Calculations on an atomically thin sheet of ordered In₀.₇₅Ga₀.₂₅Se (space group Cm, no. 8) (2-layer stack) with r2SCAN+D3(BJ) (remark: doubtful) yield a surface electron affinity of 4.2 eV.

Calculations on the (0001) face of Li₁₆Ta₂ON₈ (space group R3̄, no. 148) (3 Li termination above 3 N, from the bulk band edges) with HSE06 yield a surface electron affinity of -0.6 eV.

Calculations on the (001) face of Ca₄GeN₄ (space group P1̄, no. 2) (Ca termination above CaN, from the bulk band edges) with HSE06 yield a surface electron affinity of 0.3 eV.

Calculations on the (100) surface of InAl4Sb5 (space group I-4m2) (4.4 Å film) with HISS+SOC yield a surface electron affinity of 3.6 eV.

Calculations on the (001) surface of RhAsTe (space group P213) (15.4 Å film) with OFR2 yield a surface electron affinity of 4.7 eV.

Calculations on the (11-20) surface of Na3LuCl6 (space group R-3) (14.0 Å film) with BLYP+D3 yield a surface electron affinity of 1.9 eV.

Calculations on the (021) face of BaVN₂ (space group Cmce, no. 64) (Ba termination above N, from the bulk band edges) with HSE06 yield a surface electron affinity of 1.5 eV.

With r2SCAN, we obtain for the (001) surface of CuAu-ordered InGaP2 (space group P-4m2) (ending in half a plane of Ga over P, from the bulk band edges) a surface electron affinity of 3.8 eV.

Calculations on the (201̄) face of Ag₂B₂SeS₃ (space group C2, no. 5) (a half layer of Se termination above B, from the bulk band edges) with r2SCAN yield a surface electron affinity of 3.6 eV.

With r2SCAN, we obtain for the (100) surface of Ba2Sn (space group Pnma) (ending in Ba over Ba and 2 Sn, from the bulk band edges) a surface electron affinity of 1.7 eV.

Calculations on the (001) face of double perovskite Sr₂ScSbO₆ (space group P2₁/c, no. 14) (Sr₂O₂ termination above 2 O, from the bulk band edges) with r2SCAN yield a surface electron affinity of -0.1 eV.

With optB88-vdW, we obtain for the (001) surface of LiPF6 (space group Fm-3m) (14.6 Å film) a surface electron affinity of 2.5 eV.